DFT results

1. YGa5Al (P4/mmm): r²SCAN interband contribution to ε_2 at 3 eV 11, interband contribution to ε_2 at 5 eV 4.3
2. tetragonal Ta-Ni-In compound TaNi6In (P4/mmm): r²SCAN interband contribution to ε_2 at 3 eV 16, interband contribution to ε_2 at 5 eV 8.6
3. SrCu2ZnAl (Imm2): r²SCAN interband contribution to ε_2 at 3 eV 6.0, interband contribution to ε_2 at 5 eV 4.2
4. tetragonal La-Pt-Zn compound La4PtZn3 (P4/mmm): r²SCAN interband contribution to ε_2 at 0.5 eV 51, interband contribution to ε_2 at 0.75 eV 49, interband contribution to ε_2 at 1 eV 42, interband contribution to ε_2 at 1.25 eV 25, interband contribution to ε_2 at 1.5 eV 22, interband contribution to ε_2 at 2 eV 20
5. C15 GdMg2: r²SCAN interband contribution to ε_2 at 0.5 eV 86, interband contribution to ε_2 at 0.75 eV 52, interband contribution to ε_2 at 1 eV 39, interband contribution to ε_2 at 1.25 eV 28, interband contribution to ε_2 at 1.5 eV 22, interband contribution to ε_2 at 2 eV 13
6. La2PtAuZn4 (Amm2): r²SCAN interband contribution to ε_2 at 3 eV 11, interband contribution to ε_2 at 5 eV 6.1
7. orthorhombic Sr-Ca-Sn compound Sr2CaSn5 (Cmcm): r²SCAN interband contribution to ε_2 at 0.5 eV 28, interband contribution to ε_2 at 0.75 eV 31, interband contribution to ε_2 at 1 eV 27, interband contribution to ε_2 at 1.25 eV 24, interband contribution to ε_2 at 1.5 eV 26, interband contribution to ε_2 at 2 eV 27
8. tetragonal Ca-Ir-Al compound CaIr2Al2 (P4/mbm): r²SCAN interband contribution to ε_2 at 0.5 eV 27, interband contribution to ε_2 at 0.75 eV 23, interband contribution to ε_2 at 1 eV 19, interband contribution to ε_2 at 1.25 eV 18, interband contribution to ε_2 at 1.5 eV 21, interband contribution to ε_2 at 2 eV 14
9. tetragonal silver arsenide (Ag4As) (I4/m): r²SCAN interband contribution to ε_2 at 0.5 eV 22, interband contribution to ε_2 at 0.75 eV 32, interband contribution to ε_2 at 1 eV 45, interband contribution to ε_2 at 1.25 eV 33, interband contribution to ε_2 at 1.5 eV 26, interband contribution to ε_2 at 2 eV 20
10. orthorhombic Y-Au-Al compound YAuAl2 (Cmcm): r²SCAN interband contribution to ε_2 at 0.5 eV 17, interband contribution to ε_2 at 0.75 eV 18, interband contribution to ε_2 at 1 eV 18, interband contribution to ε_2 at 1.25 eV 30, interband contribution to ε_2 at 1.5 eV 30, interband contribution to ε_2 at 2 eV 28
11. tetragonal calcium rhodium gallium germanide (Ca2Rh4Ga3Ge) (P-4m2): r²SCAN interband contribution to ε_2 at 0.5 eV 95, interband contribution to ε_2 at 0.75 eV 49, interband contribution to ε_2 at 1 eV 30, interband contribution to ε_2 at 1.25 eV 28, interband contribution to ε_2 at 1.5 eV 25, interband contribution to ε_2 at 2 eV 19
12. TbPdTl (P-62m): r²SCAN interband contribution to ε_2 at 3 eV 18, interband contribution to ε_2 at 5 eV 6.5